SrCa2Te3 in P-3m1 by SCAN => volume of the conventional unit cell (Z = 1) 204.5 Å³, volume per atom 34.09 Å³
CO2 in Ima2 by PBEsol => cell volume V 222.0 Å³, number of formula units Z 8, volume per atom 9.248 Å³
ordered K0.4Na0.6Br in C2/m by PBEsol => unit-cell volume (20 atoms) 604.5 Å³, volume per atom 30.22 Å³
AlBSb2 in C2/m by rev-vdW-DF2 => volume of the unit cell 723.8 Å³, number of atoms in the cell 32
tau-zirconium monohydrogen phosphate by r2SCAN => volume of the conventional unit cell (104 atoms) 1388 Å³, volume per atom 13.35 Å³
MoCu5 in P-62m by MACE-MPA-0 (machine-learned potential) => unit cell volume 75.90 Å³, number of formula units Z 1, volume per atom 12.65 Å³
Co8Ga in I4/mmm by PBEsol => volume of the conventional unit cell (18 atoms) 191.2 Å³
ZnGa2STeSe2 in P1 by r2SCAN => cell volume (7 atoms) 175.3 Å³